1. Sc6SiSe5 (C2/m): r2SCAN meta-GGA bulk modulus B 83 GPa
2. Ta-Rh-Au compound Ta4Rh3Au5 (Cm): PET-OMat-S (machine-learned potential) bulk modulus B 192 GPa
3. Ba2CaCoNb2F14 (C2/c): r2SCAN+U bulk modulus B 56 GPa
4. strontium cerium phosphide (SrCeP2) (R-3m): r2SCAN+rVV10 bulk modulus B 68 GPa